Calculated properties

| Compound | Symmetry | System | Functional | Remark | Result |
|---|---|---|---|---|---|
| h-boron nitride | P63/mmc, hexagonal | Zn interstitial (Zn(i)) | HSE06 | - | PL band width W(300 K) for hole capture by the 0 state 0.56 eV |
| BaSb2O6 | P-31m | Mo on Sb's site | r2SCAN with HSE06 band edges | - | PL band width W(300 K) for hole capture by the 0 state 0.63 eV |
| La4Bi2O9 | P1, triclinic | O vacancy (V(O)), 1a position with (x, y, z) = (0.17, 0.6, 0.58) | r2SCAN with HSE06 band edges | - | PL band width W(300 K) for hole capture by the +1 state 0.51 eV |
| PZT 50/50 (Pb2ZrTiO6) | R3m, rhombohedral | H interstitial (H(i)) | HSE06 | - | PL band width W(300 K) for hole capture by the 0 state 0.63 eV |
| HZO (HfZrO4) | Cmmm, orthorhombic | Al incorporated on the Zr sublattice (Al(Zr)) | DD-RSH-CAM | - | spectral width of the emission at T = 300 K (e⁻ capture, initial q = 0) 0.81 eV |
| YAG garnet | - | Cr incorporated on the Y sublattice (Cr(Y)) | HSE06 | further charges may be stable | PL band width W(300 K) for hole capture by the -1 state 0.78 eV |
| Sr2Zn2O2SeS | P3m1, trigonal | N incorporated on the O sublattice (N(O)), 1c position, (x, y, z) = (2/3, 1/3, 0.43) | r2SCAN with HSE06 band edges | - | PL band width W(300 K) for hole capture by the -1 state 0.43 eV |
| HfS2 | P63/mmc | Hf vacancy | r2SCAN+rVV10 with HSE06 band edges | - | PL band width W(300 K) for hole capture by the -2 state 0.37 eV |
| scheelite-type scandium vanadate | I41/a, tetragonal | Cl incorporated on the O sublattice (Cl(O)) | r2SCAN with HSE06 band edges | further charges may be stable | PL band width W(300 K) for hole capture by the 0 state 0.60 eV |
| M'-LuTaO4 | P2/c | Zr on Lu's site | r2SCAN with HSE06 band edges | - | PL band width W(300 K) for hole capture by the 0 state 0.64 eV |
| tetragonal strontium magnesium tungstate | - | Li incorporated on the Sr sublattice (Li(Sr)) | r2SCAN with HSE06 band edges | - | spectral width of the emission at T = 300 K (e⁻ capture, initial q = 0) 0.71 eV |
| CaZnOS | P63mc | N on O's site | r2SCAN with HSE06 band edges | - | spectral width of the emission at T = 300 K (e⁻ capture, initial q = 0) 0.47 eV |
| Sr2LaGaO5 | Fmmm, orthorhombic | Mg incorporated on the La sublattice (Mg(La)) | r2SCAN with HSE06 band edges | - | spectral width of the emission at T = 300 K (e⁻ capture, initial q = 0) 0.68 eV |
| Rb2AgAs3Se6 | P21/c | Pr on Ag's site | r2SCAN+rVV10 with HSE06 band edges | further charges may be stable | spectral width of the emission at T = 300 K (e⁻ capture, initial q = +2) 0.41 eV |
| orthorhombic perovskite bismuth indate | Pna21, orthorhombic | Sn incorporated on the Bi sublattice (Sn(Bi)) | r2SCAN with HSE06 band edges | - | PL band width W(300 K) for hole capture by the -1 state 0.60 eV |
| SrCa3Ge2 | Pmc21, orthorhombic | B incorporated on the Ge sublattice (B(Ge)), 2a position with (x, y, z) = (0, 0.36, 0.76) | r2SCAN with HSE06 band edges | - | PL band width W(300 K) for hole capture by the -1 state 0.23 eV |
| kiddcreekite Cu6SnWS8 | - | Sb incorporated on the Sn sublattice (Sb(Sn)) | r2SCAN with HSE06 band edges | - | PL band width W(300 K) for hole capture by the 0 state 0.27 eV |
| TeSe5 | C2, monoclinic | F incorporated on the Se sublattice (F(Se)), crystallographic site 4c, frac. coords. [0.11, 0.62, 0.82] | r2SCAN+rVV10 with HSE06 band edges | - | PL band width W(300 K) for hole capture by the -1 state 0.27 eV |
| BaMgO2 | P4/nmm | Mg vacancy | r2SCAN with HSE06 band edges | - | spectral width of the emission at T = 300 K (e⁻ capture, initial q = -1) 0.58 eV |
| DyPS4 | I41/acd | Ca on Dy's site, site 8a at 0 0.25 0.38 | r2SCAN with HSE06 band edges | further charges may be stable | spectral width of the emission at T = 300 K (e⁻ capture, initial q = 0) 0.50 eV |
| wurtzite beryllium oxide | P63mc, hexagonal | Cu incorporated on the Be sublattice (Cu(Be)) | r2SCAN with HSE06 band edges | - | spectral width of the emission at T = 300 K (e⁻ capture, initial q = 0) 0.82 eV |
| magnesium tantalate (MgTa2O6) | Pbcn, orthorhombic | Al incorporated on the Mg sublattice (Al(Mg)) | r2SCAN with HSE06 band edges | further charges may be stable | PL band width W(300 K) for hole capture by the 0 state 0.70 eV |
| M-yttrium niobate | - | Ti incorporated on the Nb sublattice (Ti(Nb)) | r2SCAN with HSE06 band edges | further charges may be stable | spectral width of the emission at T = 300 K (e⁻ capture, initial q = 0) 0.67 eV |
| zinc thioaluminate (ZnAl2S4) | Fd-3m, cubic | S-on-Al antisite (S(Al)) | r2SCAN with HSE06 band edges | - | PL band width W(300 K) for hole capture by the 0 state 0.48 eV |
| Sr6CaZr(BO3)6 | R-3, rhombohedral | Al incorporated on the Zr sublattice (Al(Zr)) | r2SCAN with HSE06 band edges | further charges may be stable | spectral width of the emission at T = 300 K (e⁻ capture, initial q = 0) 0.82 eV |
| tetragonal lead titanate | P4mm, tetragonal | Ru interstitial (Ru(i)) | r2SCAN with HSE06 band edges | further charges may be stable | PL band width W(300 K) for hole capture by the 0 state 0.40 eV |
| BaSi6N8 | Imm2, orthorhombic | C incorporated on the N sublattice (C(N)), 4d site at (0, 0.32, 0.14) | r2SCAN with HSE06 band edges | - | spectral width of the emission at T = 300 K (e⁻ capture, initial q = 0) 0.58 eV |
| Ca5ZnO6 | C2/m, monoclinic | N incorporated on the O sublattice (N(O)), crystallographic position 8j, x/a = 0.24, y/b = 0.34, z/c = 0.75 | r2SCAN with HSE06 band edges | further charges may be stable | spectral width of the emission at T = 300 K (e⁻ capture, initial q = 0) 0.63 eV |
| KNdS2 | R-3m, rhombohedral | P incorporated on the S sublattice (P(S)) | r2SCAN+rVV10 with HSE06 band edges | further charges may be stable | spectral width of the emission at T = 300 K (e⁻ capture, initial q = 0) 0.40 eV |
| tetragonal perovskite barium titanate | - | Nb incorporated on the Ti sublattice (Nb(Ti)) | DD-RSH-CAM | further charges may be stable; By its imaginary polar vibration the perfect crystal would distort at 0 K, and these numbers are for the undistorted form | PL band width W(300 K) for hole capture by the 0 state 0.73 eV |
| calcium indium sulfide (CaIn2S4) | Cccm, orthorhombic | interstitial In (In(i)) | r2SCAN with HSE06 band edges | further charges may be stable | spectral width of the emission at T = 300 K (e⁻ capture, initial q = +2) 0.36 eV |
| Hf3ZrS8 | R-3m | interstitial Zr | r2SCAN+rVV10 with HSE06 band edges | further charges may be stable | PL band width W(300 K) for hole capture by the +3 state 0.34 eV |